Calculated properties

Calculations on scheelite calcium tungsten oxide (CaWO4) with r²SCAN+U, quasi-harmonic to first order, at constant pressure, with the electrons' part, if any yield a constant-pressure heat capacity C_p at 300 K calculated with r2SCAN+U of 114.0 J/(mol K). Experimentally, CaWO4 (I41/a) has a heat capacity of 110 J/(mol K) (tetragonal). Calculations on Na2PuZr2Se6 in C2/m, No. 12 with r²SCAN+rVV10 yield an energy above hull (E_hull) of 31 meV per atom, a cohesive energy of the solid of 4.72 eV atom⁻¹, a total DOS at the Fermi energy of 0.36 per eV per atom, a bare linear specific-heat coefficient γ_b of 9.2 mJ/(mol K²), a density of 5.58 g/cm³ and a formation energy E_f calculated with spin–orbit coupling (SOC) of -1.611 eV atom⁻¹. Calculations on Y3RhB7 in Cmcm, No. 63 with r²SCAN yield an energy above hull (E_hull) of 55 meV per atom, a cohesive energy of the solid of 6.21 eV atom⁻¹, a total DOS at the Fermi energy of 0.22 per eV per atom, a bare linear specific-heat coefficient γ_b of 5.7 mJ/(mol K²) and a density of 5.72 g/cm³. Calculations on LaPdSb in F-43m, No. 216 with r²SCAN yield a frequency of the lowest Γ-point optical mode (negative values denote imaginary frequencies) of 102.4 cm^-1, a mean coefficient of linear thermal expansion at T = 300 K of 12.93 ppm/K, a thermodynamic Grüneisen parameter γ_th at 300 K of 2.112, a C_p at 300 K of 74.94 J/(mol K) and a S_298.15 of 131.34 J/(mol K).